Simulation summary

CoNi7 (R-3m, No. 166)
functional: HSE06
remark: another spin order may be lower
magnetic moment: 7.53 μB per formula unit